compound & symmetry & theory & result \\
\hline
SrSe$_3$ & P2$_1$, No. 4 & r²SCAN+rVV10 & unit cell volume 228.2 Å³; number of atoms in the cell 8 \\
CaNi$_5$Al$_7$ & Imm2, No. 44 & DFT-r2SCAN & unit cell volume (Z = 2) 359.6 Å³ \\
K$_2$ZrF$_6$ & C2/c, No. 15 & PET-MAD-S 1.6 (machine-learned potential) & unit-cell volume 515.0 Å³; number of atoms in the cell 36 \\
Na$_4$MoN$_2$SO & P1, No. 1 & DFT-PBEsol & volume of the unit cell (Z = 2) 314.0 Å³ \\
Hf$_3$MoRu$_2$ & P4/mmm, No. 123 & DFT-HSE06 & unit cell volume (6 atoms) 103.5 Å³; volume per atom 17.25 Å³ \\
Al$_4$Si$_3$O$_{12}$ & I4$_1$22, No. 98 & DFT-r2SCAN & volume of the conventional unit cell (76 atoms) 711.4 Å³; volume per atom 9.360 Å³ \\
NiYScSiO6 & R3 & DFT-PBEsol & unit cell volume (hexagonal axes) 298.0 Å³; number of formula units Z 3 \\
Ta$_5$W$_4$Fe & P4/mmm, No. 123 & DFT-r2SCAN & cell volume (Z = 1) 163.6 Å³; volume per atom 16.36 Å³ \\
BeVO$_2$(PO$_4$) & P1, No. 1 & DFT-r2SCAN & cell volume V 113.0 Å³; number of atoms in the cell 9 \\
ordered Sb$_2$Se$_{2.5}$S$_{0.5}$ & P2$_1$/m, No. 11 & r²SCAN+rVV10 & unit cell volume 541.8 Å³; number of atoms in the cell 20; volume per atom 27.09 Å³ \\
Cd$_2$ZnS$_2$Te & P3m1, No. 156 & DFT-PBEsol & volume of the conventional unit cell 154.7 Å³; number of atoms in the cell 6 \\
Zn$_3$(BO$_3$)$_2$ & P$\bar{1}$, No. 2 & DFT-HSE06 & volume of the unit cell 510.4 Å³; number of atoms in the cell 44; volume per atom 11.60 Å³ \\
BaAl$_2$PbO$_6$ & R$\bar{3}$, No. 148 & DFT-r2SCAN & conventional cell volume (hexagonal axes) 446.2 Å³; number of atoms in the cell 30 \\
Pd$_2$P & Cmc2$_1$, No. 36 & MACE-MPA-0 (machine-learned potential) & unit cell volume 359.2 Å³; number of atoms in the cell 24; volume per atom 14.97 Å³ \\
MgPt & P4/mmm & r²SCAN-L & conventional cell volume 31.30 Å³; number of formula units Z 1 \\
C$_4$H$_{15}$B$_{11}$Br$_6$Ge & P$\bar{1}$, No. 2 & HSE06+D3 & volume of the conventional unit cell (74 atoms) 1015 Å³ \\